First-principles data

Calculations on interstitial H in pyrochlore La2Hf2O7 (Fd-3m) with DFT-HSE06 yield a charge-state transition level (+/−) referenced to the VBM of 3.59 eV and a charge-state transition level (+/−) under the CBM of 2.39 eV.

With DFT-HSE06, we obtain for the point defect C_P in Zn2GeSiP4 (I-4) a charge-state transition level (0/−) referenced to the VBM of 0.04 eV and a charge-state transition level (0/−) under the CBM of 1.85 eV.

Calculations on N vacancy in SrC2O2N2 (R3c) (site 18b at 0.04 0.13 0.38) with DD-RSH-CAM yield a charge-state transition level (+/0) referenced to the VBM of 4.12 eV, a charge-state transition level (+/0) under the CBM of 3.16 eV, a charge-state transition level (0/−) referenced to the VBM of 5.51 eV and a charge-state transition level (0/−) under the CBM of 1.77 eV.

Calculations on Mg on Al's site in CaAl2SiO6 (Cc) (site 4a at 0.01 0.41 0.52) with DFT-HSE06 yield a charge-state transition level (0/−) referenced to the VBM of 1.12 eV and a charge-state transition level (0/−) under the CBM of 5.53 eV.

With DD-RSH-CAM, we obtain for the point defect Nb_Li in ilmenite-type LN (remark: further charges may be stable) a charge-state transition level (4+/3+) referenced to the VBM of 4.21 eV, a charge-state transition level (4+/3+) under the CBM of 2.64 eV, a charge-state transition level (3+/2+) referenced to the VBM of 4.97 eV, a charge-state transition level (3+/2+) under the CBM of 1.88 eV, a charge-state transition level (2+/2−) referenced to the VBM of 5.35 eV and a charge-state transition level (2+/2−) under the CBM of 1.49 eV.

Calculations on interstitial Nb in Nb2P4O15 (P21) with DFT-HSE06 yield a charge-state transition level (5+/4+) referenced to the VBM of 1.29 eV, a charge-state transition level (5+/4+) under the CBM of 4.05 eV, a charge-state transition level (4+/3+) referenced to the VBM of 2.11 eV, a charge-state transition level (4+/3+) under the CBM of 3.23 eV, a charge-state transition level (3+/2+) referenced to the VBM of 3.05 eV and a charge-state transition level (3+/2+) under the CBM of 2.30 eV.

With DFT-HSE06, we obtain for interstitial H in InGeSe (R-3m) a charge-state transition level (+/−) referenced to the VBM of 0.57 eV and a charge-state transition level (+/−) under the CBM of 0.18 eV.

With DFT-HSE06, we obtain for a nearest-neighbor H_i–H_i pair in cubic diamond (carbon) (remark: at or just beyond a band edge in HSE06) a charge-state transition level (2+/0) referenced to the VBM of -0.10 eV and a charge-state transition level (2+/0) under the CBM of 5.40 eV.

Calculations on Zn on Ga's site next to a vacancy of Ga in zinc-blende GaP (F-43m) with DFT-r2SCAN (remark: the host may rearrange around Zn_Ga–v_Ga(-2); Zn_Ga–v_Ga can rearrange into a lower defect) yield a charge-state transition level (2−/3−) referenced to the VBM of 0.83 eV.

Calculations on Se vacancy in Ga5As3Se3 (Pmm2) (site 1b at 0 0.5 0.76) with DFT-HSE06 yield a charge-state transition level (2+/0) referenced to the VBM of 0.06 eV, a charge-state transition level (2+/0) under the CBM of 1.41 eV, a charge-state transition level (0/−) referenced to the VBM of 1.25 eV and a charge-state transition level (0/−) under the CBM of 0.22 eV.

With DFT-HSE06, we obtain for the point defect Mg_Cu in hexagonal delafossite copper scandium oxide a charge-state transition level (+/0) referenced to the VBM of 2.64 eV, a charge-state transition level (+/0) under the CBM of 1.03 eV, a charge-state transition level (0/−) referenced to the VBM of 2.75 eV and a charge-state transition level (0/−) under the CBM of 0.92 eV.

Calculations on the point defect Sr_Hf in HZO (Pc) (ordered alloy) with PBE0 (remark: the host may rearrange around Sr_Hf(+2); the host may rearrange around Sr_Hf(+1)) yield a charge-state transition level (2+/+) referenced to the VBM of 0.97 eV.

Calculations on S vacancy in BiPS4 (Ibca) (site 16f at 0.1 0.11 0.5) with DFT-HSE06 (remark: further charges may be stable) yield a charge-state transition level (2+/0) referenced to the VBM of 1.27 eV and a charge-state transition level (2+/0) under the CBM of 1.02 eV.

With r²SCAN with HSE06 band edges, we obtain for the point defect V_O in orthorhombic barium orthosilicate (Pnma) (crystallographic site 4c, frac. coords. [0.49, 0.25, 0.58]) (remark: further charges may be stable; From another starting structure this defect rearranged the whole cell, so a lower form exists, its energies are upper limits, and its levels may be wrong) a charge-state transition level (+/0) referenced to the VBM of 3.26 eV, a charge-state transition level (+/0) under the CBM of 3.17 eV, a charge-state transition level (0/−) referenced to the VBM of 5.96 eV, a charge-state transition level (0/−) under the CBM of 0.46 eV, a charge-state transition level (−/2−) referenced to the VBM of 6.03 eV and a charge-state transition level (−/2−) under the CBM of 0.39 eV.

With r²SCAN+rVV10 with HSE06 band edges, we obtain for Ge vacancy in TlGeS2 (Pnma) (site 4c at 0.41 0.25 0.04) (remark: further charges may be stable) a charge-state transition level (2+/2−) referenced to the VBM of 0.51 eV and a charge-state transition level (2+/2−) under the CBM of 1.60 eV.

With DFT-HSE06, we obtain for Nb vacancy in Ba2InNbO6 (Fm-3m) (remark: further charges may be stable) a charge-state transition level (3+/2+) referenced to the VBM of 1.01 eV, a charge-state transition level (3+/2+) under the CBM of 4.11 eV, a charge-state transition level (2+/−) referenced to the VBM of 1.65 eV, a charge-state transition level (2+/−) under the CBM of 3.47 eV, a charge-state transition level (−/5−) referenced to the VBM of 2.12 eV and a charge-state transition level (−/5−) under the CBM of 3.00 eV.